Calculated properties

With HSEsol, we obtain for F₄Tl₂Zn (I4/mmm) a unit cell volume of 230.9 Å³ and a number of atoms in the cell of 14.